DFT results

1. tetragonal SnPb₃Te₄ in P4/mmm, no. 123: r²SCAN+rVV10 magnetic moment 0.00 μB per formula unit
2. rhombohedral Sc₇Cl₁₂ in R-3, no. 148: r2SCAN total magnetic moment 0.00 μB per formula unit
3. Co2Ag3Ru3 in Amm2: PBEsol (remark: another spin order may be lower) total spin moment 2.45 μB per formula unit
4. hexagonal Co₁₃Ti₃ in P-6m2, no. 187: SOGGA (remark: another spin order may be lower) total magnetic moment 15.14 μB/formula unit
5. monoclinic InCo in C2/m, no. 12: PBEsol (remark: another spin order may be lower) magnetic moment 0.96 μB per formula unit
6. rhombohedral VMn₇Li₁₆Te₈O₄₈ in R3, no. 146: r²SCAN+U total magnetic moment 22.00 μB/formula unit
7. tetragonal Pd₉Cr₂Zr in P4/mmm, no. 123: LDA (remark: another spin order may be lower) magnetic moment 5.32 μB per formula unit
8. orthorhombic TiBa₃O₅ in Amm2, no. 38: r2SCAN magnetic moment 0.00 μB per formula unit
9. orthorhombic NiCo₂Zr₂YSb₃ in Imm2, no. 44: r2SCAN net magnetic moment 0.00 μB per formula unit
10. tetragonal YLiSi in P4/nmm, no. 129: vdW-DF-cx magnetic moment 0.00 μB/formula unit
11. tetragonal Cr₄V in I4/m, no. 87: r2SCAN net magnetic moment 0.00 μB per formula unit
12. tetragonal Bi₂EuO₄Cl in P4/mmm, no. 123: r2SCAN total spin moment 0.00 μB per formula unit
13. monoclinic EuCa₃Ge₂As₄ in Cm, no. 8: PBEsol (remark: another spin order may be lower) net magnetic moment 6.93 μB per formula unit
14. ZrSnO4 in Cmmm: HSEsol magnetic moment 0.00 μB/formula unit
15. PuRh2 in Fd-3m: SOGGA total spin moment per formula unit 4.68 μB
16. cubic Ni₂SiO₄ in Fd-3m, no. 227: PBEsol (remark: in its own antiferromagnetic order) total magnetic moment 0.00 μB/formula unit
17. rhombohedral CrAl₂CoO₆ in R3, no. 146: PBE+U (remark: other calculations of this phase find no net moment) magnetic moment per formula unit 3.0 μB
18. cubic AlMn₂Mo in Fm-3m, no. 225: LDA (VWN) M_tot per f.u. 0.00 μ_B
19. monoclinic InScS₂Cl₂ in P2/c, no. 13: r2SCAN net magnetic moment 0.00 μB/formula unit
20. orthorhombic SrCo₃P₃O₁₂ in Imma, no. 74: r²SCAN+U magnetic moment per formula unit 0.00 μB
21. monoclinic Nb₂OCl₇ in Cm, no. 8: r²SCAN+D4 total magnetic moment per formula unit 0.00 μB
22. cubic Ga₁₂NiDy₄ in Im-3m, no. 229: r2SCAN (remark: 4f moments left out) M_tot per f.u. 0.00 μ_B
23. monoclinic BaNa₂Si₂O₆ in P2₁, no. 4: r2SCAN net magnetic moment 0.00 μB per formula unit
24. tetragonal AuPH₂ in P4₂22, no. 93: r²SCAN+rVV10 M_tot per f.u. 0.00 μ_B